{"compound": "Co2Si3Ge", "space_group": "Pn-3m", "method": "SOGGA11", "cell volume V [Å³]": 164.5, "number of formula units Z": 2}
{"compound": "Sn5Ge4Si", "space_group": "Cm", "method": "SevenNet-0 (machine-learned potential)", "cell volume V [Å³]": 590.2, "number of formula units Z": 2}
{"compound": "ZnGaTe2I", "space_group": "Cm", "method": "r2SCAN+rVV10", "cell volume V [Å³]": 320.6, "number of formula units Z": 2, "volume per atom [Å³]": 32.06}
{"compound": "In3Al3Ga4P4Sb6", "space_group": "Cm", "method": "GGA-PBEsol", "cell volume V [Å³]": 1069, "number of formula units Z": 2}
{"compound": "Si3NbC4", "space_group": "Cmmm", "method": "r²SCAN", "cell volume V [Å³]": 147.4, "number of formula units Z": 2}
{"compound": "intermetallic Rh2Ag", "space_group": "P-3m1", "method": "rMS-RPBEl", "cell volume V [Å³]": 44.28, "number of atoms in the cell": 3}
{"compound": "Cd3AsBi", "space_group": "Cmme", "method": "PET-MAD-S 1.6 (machine-learned potential)", "cell volume V [Å³]": 574.2, "number of formula units Z": 4}
{"compound": "Hf3GeO7", "space_group": "R3m", "method": "GGA-PBE", "cell volume V (hexagonal axes, Z = 3) [Å³]": 387.8}
{"compound": "NiFeO5P", "space_group": "C2/c", "method": "r2SCAN+U", "cell volume V [Å³]": 349.1, "number of atoms in the cell": 32}
{"compound": "IrPdSi2", "space_group": "P21/m", "method": "mBEEF", "cell volume V (8 atoms) [Å³]": 113.8}
{"compound": "disilver selenide (Ag2Se)", "space_group": "Fm-3m", "method": "r²SCAN", "cell volume V (Z = 4) [Å³]": 261.3}
{"compound": "Mn3Co4Ge (manganese cobalt germanide)", "space_group": "P4/mmm", "method": "r²SCAN", "cell volume V (8 atoms) [Å³]": 91.84}
{"compound": "SrBaNF", "space_group": "R3m", "method": "r²SCAN", "cell volume V (hexagonal axes, Z = 3) [Å³]": 249.7}
{"compound": "CaMgF4 (calcium magnesium fluoride)", "space_group": "P4/mmm", "method": "PET-MAD-S 1.6 (machine-learned potential)", "cell volume V [Å³]": 70.14, "number of atoms in the cell": 6, "volume per atom [Å³]": 11.69}
{"compound": "1T-stannic selenide", "space_group": "P-3m1", "method": "PBE+D3(BJ)", "cell volume V (Z = 1) [Å³]": 76.40}
{"compound": "Sr2CuTeO6", "space_group": "I4/m", "method": "GGA-PBEsol", "cell volume V (Z = 2) [Å³]": 250.3, "volume per atom [Å³]": 12.51}
{"compound": "Y3NbO7 (yttrium niobium oxide)", "space_group": "Pnma", "method": "r²SCAN", "cell volume V (Z = 4) [Å³]": 582.2}
{"compound": "Rb4SnS4 (rubidium tin sulfide)", "space_group": "P-43m", "method": "GGA-PBE", "cell volume V (Z = 1) [Å³]": 318.6}
{"compound": "MgTi2CSn", "space_group": "P4/mmm", "method": "HSE", "cell volume V (5 atoms) [Å³]": 77.20}
{"compound": "Ge2TeS", "space_group": "Pm", "method": "DFT-LDA", "cell volume V [Å³]": 93.01, "number of atoms in the cell": 4}
{"compound": "CaCuPu2O8 (calcium copper plutonium oxide)", "space_group": "Cmmm", "method": "r2SCAN+U", "cell volume V [Å³]": 315.8, "number of formula units Z": 2, "volume per atom [Å³]": 13.16}
{"compound": "lithium hydroselenide (LiHSe)", "space_group": "Ama2", "method": "r2SCAN+rVV10", "cell volume V (12 atoms) [Å³]": 214.9}
{"compound": "Al7P2As3Sb2", "space_group": "Cm", "method": "GFN1-xTB (tight binding)", "cell volume V [Å³]": 627.0, "number of formula units Z": 2, "volume per atom [Å³]": 22.39}
{"compound": "Ru2TeO6", "space_group": "P42/mnm", "method": "HSE", "cell volume V [Å³]": 195.7, "number of formula units Z": 2, "volume per atom [Å³]": 10.87}
{"compound": "CeTh2O6 (cerium thorium oxide)", "space_group": "Immm", "method": "r²SCAN", "cell volume V [Å³]": 256.3, "number of formula units Z": 2}
{"compound": "Ti5Rh4Pt", "space_group": "P4/mmm", "method": "r²SCAN", "cell volume V (Z = 1) [Å³]": 149.2}
{"compound": "wurtzite aluminium nitride", "space_group": "P63mc", "method": "rSCAN", "cell volume V (Z = 2) [Å³]": 41.62}
{"compound": "BiSbSe3", "space_group": "P2/m", "method": "r2SCAN+D3(BJ)", "cell volume V (10 atoms) [Å³]": 281.0}
{"compound": "Zr6Sn2O", "space_group": "P4/mnc", "method": "GGA-PBEsol", "cell volume V (18 atoms) [Å³]": 350.3}
{"compound": "Ba3Ca", "space_group": "Fm-3m", "method": "HSE03", "cell volume V [Å³]": 961.1, "number of atoms in the cell": 16}
{"compound": "Hg2ZnCdSTe3", "space_group": "Amm2", "method": "r²SCAN", "cell volume V [Å³]": 497.2, "number of atoms in the cell": 16}
{"compound": "Rh2PdSi2 (rhodium palladium silicide)", "space_group": "P4/mbm", "method": "HISS", "cell volume V [Å³]": 130.6, "number of atoms in the cell": 10}